First-principles data

silicon (#12) by Stillinger-Weber (force field) -> conventional cell volume 338.1 Å³, number of atoms in the cell 16, volume per atom 21.13 Å³